Calculated properties

rhombohedral LiScO2 (space group R-3m, #166), carriers: electrons
functional: a model fitted to full electron-phonon transport (PBEsol, on bands fitted to HSE06's)
maximum n-type power factor (direction-averaged, from a model fitted to full matrix elements): 17 μW/(cm K²)

trigonal Mg2ZnO3 (space group P-3m1, #164)
functional: a model fitted to full electron-phonon transport (PBEsol, on bands fitted to HSE06's)
maximum n-type power factor (direction-averaged, from a model fitted to full matrix elements): 4.2 μW/(cm K²)

zinc-blende AlAs (space group F-43m)
functional: a model fitted to full electron-phonon transport (PBEsol, on bands fitted to HSE06's)
maximum n-type power factor (direction-averaged, from a model fitted to full matrix elements): 30 μW/(cm K²)